AlInGaBSb<sub>2</sub>As<sub>2</sub> (space group Pm)
functional: DFT (r2SCAN)
conventional cell volume: 195.6 Å³
number of atoms in the cell: 8

Sc<sub>5</sub>SiSeS<sub>4</sub> (space group C2/m)
functional: DFT (r2SCAN)
conventional cell volume (22 atoms): 446.2 Å³

LaEuPo<sub>2</sub> (space group P4/mmm)
functional: DFT (r2SCAN)
cell volume V: 148.1 Å³
number of atoms in the cell: 4

CoGe2 (space group Fm-3m)
functional: DFT-PBEsol
unit cell volume: 174.6 Å³
number of formula units Z: 4
volume per atom: 14.55 Å³

L12 Ni3Pd (space group Pm-3m)
functional: DFT (LDA)
cell volume: 44.74 Å³
number of atoms in the cell: 4

Sn<sub>2</sub>GeSi<sub>2</sub> (space group R-3m)
functional: DFT (r2SCAN)
conventional cell volume (hexagonal axes): 786.4 Å³
number of formula units Z: 6

AgCrZrSe<sub>4</sub> (space group P2/m)
functional: DFT-PBEsol
unit cell volume (7 atoms): 157.3 Å³

PdBi (space group P2<sub>1</sub>/c)
functional: DFT (r2SCAN)
unit cell volume: 342.7 Å³
number of formula units Z: 8
volume per atom: 21.42 Å³

TiPt<sub>7</sub>Si<sub>8</sub> (space group Pm)
functional: DFT-PBEsol
unit-cell volume: 238.8 Å³
number of atoms in the cell: 16
volume per atom: 14.93 Å³

A15 V<sub>3</sub>Ga
functional: r2SCAN+rVV10
unit cell volume: 110.5 Å³
number of formula units Z: 2
volume per atom: 13.81 Å³

GaAl<sub>2</sub>Sb<sub>3</sub> (space group I-4m2)
functional: DFT (r2SCAN)
unit cell volume: 351.2 Å³
number of atoms in the cell: 12
volume per atom: 29.27 Å³

ordered SnCd<sub>0.5</sub>Hg<sub>0.5</sub>S<sub>2</sub> (space group P2/m)
functional: DFT (r2SCAN)
conventional cell volume (8 atoms): 208.3 Å³

V<sub>3</sub>Cr<sub>2</sub>C<sub>2</sub>N<sub>3</sub> (space group R3m)
functional: SevenNet-l3i5 (machine-learned potential)
unit cell volume (hexagonal axes, Z = 3): 267.3 Å³
volume per atom: 8.909 Å³

AgAuCu3In (space group P3m1)
functional: r2SCAN+D3(BJ)-ATM+SOC
unit cell volume (Z = 1): 88.69 Å³

Er<sub>2</sub>AlGe<sub>2</sub> (space group P4/mbm)
functional: DFT (r2SCAN)
unit cell volume: 203.0 Å³
number of formula units Z: 2

AgIr(SO<sub>4</sub>)<sub>2</sub> (space group C2/m)
functional: hybrid DFT (HSE06)
unit-cell volume: 315.1 Å³
number of formula units Z: 2
volume per atom: 13.13 Å³

CoNi<sub>5</sub>Al (space group I4mm)
functional: EAM (force field)
remark: doubtful: it relaxed to a cell whose proportions differ from the given one's by over 8%
unit-cell volume: 163.1 Å³
number of formula units Z: 2

Mg<sub>2</sub>Hg<sub>2</sub>ZnS<sub>5</sub> (space group R3m)
functional: r2SCAN+rVV10
unit cell volume (hexagonal axes): 691.7 Å³
number of formula units Z: 3

Zn<sub>4</sub>Te<sub>3</sub>Se (space group P-43m)
functional: PET-OMAD-S (machine-learned potential)
unit cell volume: 212.5 Å³
number of formula units Z: 1
volume per atom: 26.56 Å³

In<sub>2</sub>AlGaSe<sub>6</sub> (space group R3)
functional: MACE-MPA-0 (machine-learned potential)
unit cell volume (hexagonal axes): 725.5 Å³
number of formula units Z: 3

Ba<sub>4</sub>ZrSnO<sub>8</sub> (space group C2/m)
functional: WC
unit cell volume: 463.2 Å³
number of atoms in the cell: 28

RbTlCuBr<sub>6</sub> (space group P1)
functional: r2SCAN+U+rVV10
volume of the unit cell (9 atoms): 296.4 Å³

InGa2P3 (space group C2/m)
functional: r2SCAN+D4
unit cell volume: 524.0 Å³
number of atoms in the cell: 24

MgCd3SeTe3 (space group Amm2)
functional: DFT (r2SCAN)
unit cell volume: 530.9 Å³
number of formula units Z: 2